Laboratory data

Sc | experimental | Sommerfeld coefficient 10.5 mJ/(mol K²)
V2.97Si | experimental | Sommerfeld coefficient 46.8 mJ/(mol K²)